Ta2VRu (P4/mmm)
functional: r²SCAN
states at the Fermi level: 0.48 per eV per atom

MnIr$_{3}$Al$_{4}$ intermetallic (Pmmm)
functional: r²SCAN
states at the Fermi level: 0.32 per eV per atom